DFT results

orthorhombic ordered In0.5Ga0.5Cl2 (Pnma) by r²SCAN+rVV10 → quadrupole coupling size (Ga) 4.01 MHz, highest NQR line (Ga) 2.02 MHz
tetragonal MoSb4O12 (I4/mmm) by r²SCAN+U → quadrupole coupling size (Sb) 181 MHz, highest NQR line (Sb) 50.1 MHz
orthorhombic K2Hg3Ge2Se8 (Aea2) by r²SCAN+rVV10 → quadrupole coupling size (Ge) 14.7 MHz, highest NQR line (Ge) 2.26 MHz
tetragonal MgAl2S4 (I-4) by r2SCAN meta-GGA → quadrupole coupling size (S) 11.2 MHz, highest NQR line (S) 6.12 MHz
monoclinic TlSnBrF2 (P2_1/m) by r²SCAN+rVV10 → quadrupole coupling size (Br) 40.7 MHz, highest NQR line (Br) 20.4 MHz
orthorhombic NbCoRhPt (Pmmm) by r2SCAN meta-GGA → quadrupole coupling size (Co) 9.94 MHz, highest NQR line (Co) 2.08 MHz, field gradient Vzz (Rh) 2.40 ×10²¹ V/m², field gradient's asymmetry (Rh) 0.84
LaMg2InGe (I4mm) by r2SCAN meta-GGA → quadrupole coupling size (Mg) 2.42 MHz, highest NQR line (Mg) 0.712 MHz, field gradient Vzz (In) 4.55 ×10²¹ V/m², field gradient's asymmetry (In) 0.00, quadrupole coupling size (In) 84.9 MHz, highest NQR line (In) 14.2 MHz
rhombohedral CaCu4ZnGa2 (R-3m) by r2SCAN meta-GGA → quadrupole coupling size (Zn) 0.309 MHz, highest NQR line (Zn) 0.093 MHz, field gradient Vzz (Ga) 5.09 ×10²¹ V/m², field gradient's asymmetry (Ga) 0.00, quadrupole coupling size (Ga) 21.1 MHz, highest NQR line (Ga) 10.5 MHz
orthorhombic NaCuTiO3 (Pnma) by r2SCAN meta-GGA → quadrupole coupling size (Cu) 43.2 MHz, highest NQR line (Cu) 21.6 MHz, field gradient Vzz (Ti) -2.56 ×10²¹ V/m², field gradient's asymmetry (Ti) 0.80, quadrupole coupling size (Ti) 15.3 MHz, highest NQR line (Ti) 3.06 MHz
C8H9BCuF6N4 (P4/nbm) by r²SCAN+rVV10 → quadrupole coupling size (B) 0.021 MHz, highest NQR line (B) 0.011 MHz, field gradient Vzz (C) 3.26 ×10²¹ V/m², field gradient's asymmetry (C) 0.93, field gradient Vzz (N) -6.87 ×10²¹ V/m², field gradient's asymmetry (N) 0.43
tetragonal LaCu2GaSn (P4/nmm) by r2SCAN meta-GGA → quadrupole coupling size (Ga) 20.7 MHz, highest NQR line (Ga) 10.3 MHz, field gradient Vzz (Sn) 5.02 ×10²¹ V/m², field gradient's asymmetry (Sn) 0.00
pyrochlore Gd2Hf2O7 by r2SCAN meta-GGA → quadrupole coupling size (Hf) 2869 MHz, highest NQR line (Hf) 615 MHz
tetragonal LaNiIrSn2 (P4/nmm) by r2SCAN meta-GGA → quadrupole coupling size (Ni) 6.83 MHz, highest NQR line (Ni) 3.42 MHz
orthorhombic ZrNiPt (Cmcm) by r2SCAN meta-GGA → quadrupole coupling size (Ni) 14.6 MHz, highest NQR line (Ni) 7.30 MHz
tetragonal Sr2Pt4Sn3Sb (P-4m2) by r2SCAN meta-GGA → quadrupole coupling size (Sb) 200 MHz, highest NQR line (Sb) 60.1 MHz
trigonal LiPbVCl6 (P312) by r²SCAN+U → quadrupole coupling size (Cl) 19.7 MHz, highest NQR line (Cl) 10.4 MHz
rhombohedral FrYS2 (R-3m) by r²SCAN+rVV10 → quadrupole coupling size (S) 0.404 MHz, highest NQR line (S) 0.202 MHz
orthorhombic Sr2ErCu2GaO7 (Ima2) by r²SCAN+U → quadrupole coupling size (Cu) 49.2 MHz, highest NQR line (Cu) 24.6 MHz, field gradient Vzz (Ga) -9.31 ×10²¹ V/m², field gradient's asymmetry (Ga) 0.22, quadrupole coupling size (Ga) 38.5 MHz, highest NQR line (Ga) 19.4 MHz
orthorhombic Y5Al2Sb2 (Cmce) by r²SCAN+rVV10 → quadrupole coupling size (Sb) 21.7 MHz, highest NQR line (Sb) 6.40 MHz
monoclinic Tl2FeSbF6 (P2_1/m) by r²SCAN+U+rVV10 → quadrupole coupling size (Sb) 822 MHz, highest NQR line (Sb) 247 MHz
monoclinic LaCoAl (C2/m) by r2SCAN meta-GGA → quadrupole coupling size (Co) 104 MHz, highest NQR line (Co) 22.1 MHz, field gradient Vzz (Al) 2.81 ×10²¹ V/m², field gradient's asymmetry (Al) 0.92, quadrupole coupling size (Al) 9.95 MHz, highest NQR line (Al) 2.67 MHz
LiErS2 (R-3m) by r2SCAN meta-GGA → quadrupole coupling size (S) 0.458 MHz, highest NQR line (S) 0.229 MHz
RbNaCa2Cl6 (R3) by r²SCAN+rVV10 → quadrupole coupling size (Na) 0.470 MHz, highest NQR line (Na) 0.235 MHz
tetragonal BaRuRhP2 (I-4m2) by r2SCAN meta-GGA → quadrupole coupling size (Ru) 15.7 MHz, highest NQR line (Ru) 4.70 MHz, field gradient Vzz (Rh) 3.14 ×10²¹ V/m², field gradient's asymmetry (Rh) 0.00, field gradient Vzz (P) -2.42 ×10²¹ V/m², field gradient's asymmetry (P) 0.78